{"formula": "Br14Fe3Tl6", "sg": "P1, #1", "xc": "r2SCAN+U+rVV10", "net magnetic moment μ [μB/atom]": 0.17}
{"formula": "Ga4NiY", "sg": "Cmcm, #63", "case": "(100) facet, terminated by Ga4NiY over Ga4NiY", "xc": "r²SCAN", "outward displacement of the outermost Ni atoms relative to the slab centre [Å]": -0.09, "outward displacement of the outermost Y atoms relative to the slab centre [Å]": -0.02}
{"formula": "AsN2PTi4", "sg": "P-6m2, #187", "xc": "r²SCAN", "unscreened Drude plasma energy [eV]": 2.84, "first (lowest) plasmon energy [eV]": 17.29, "solar absorptivity of the opaque material [%]": 42, "daylight transmittance of a 10 nm film [%]": 20, "width of the hyperbolic frequency range [eV]": 0.00, "absorptive part ε_2 of the interband dielectric function averaged from 800 to 2500 nm": 41}
{"formula": "MnPd3Sn", "sg": "C2/c, #15", "xc": "r²SCAN", "net magnetic moment μ [μB/atom]": 0.00}
{"formula": "LiNbO24P6Ti3", "sg": "R3, #146", "xc": "r²SCAN", "average volume per atom [Å3/atom]": 13.1}
{"formula": "C3NbTi2", "sg": "Pnma, #62", "xc": "PBEsol+DMFT at 600 K with a fixed double counting", "smaller of the magnetic-ion shares of the valence and conduction band edge states in DMFT, taken as 0 when no gap exists or a wide band sets it [%]": 0.00}
{"formula": "P3SSc4", "sg": "Cmmm, #65", "xc": "HSE06", "computed E_g [eV]": 0.00}
{"formula": "N2PaSeY", "sg": "I4mm, #107", "xc": "r²SCAN", "number of 2p electrons per nitrogen atom in filled states": 3.8, "mean energy of the filled nitrogen 2p states measured from the valence band edge [eV]": -2.24, "number of 4p electrons per selenium atom in filled states": 4.7, "mean energy of the filled selenium 4p states measured from the valence band edge [eV]": -1.68}
{"formula": "nchwaningite (Mn2SiO3(OH)2·H2O)", "xc": "r2SCAN+U+rVV10", "NN H–O separation [Å]": 0.97, "NN Si–O separation [Å]": 1.61, "NN Mn–O separation [Å]": 2.11}
{"formula": "Ga3RuY", "sg": "Pm-3m, #221", "case": "(111) facet, terminated by a half layer of Y over 3 Ga", "xc": "r²SCAN", "outward displacement of the outermost Y atoms relative to the slab centre [Å]": -0.28}
{"formula": "IrNb8", "sg": "I4/mmm, #139", "xc": "r²SCAN", "average volume per atom [Å3/atom]": 17.5}
{"formula": "TaAs", "sg": "Immm", "case": "on the lattice of TaSi", "xc": "MS2", "density of states N(E) averaged over approximately E_F ± 0.2 eV [states/eV per atom]": 0.601, "mean carrier speed at the Fermi energy [10⁵ m/s]": 5.045}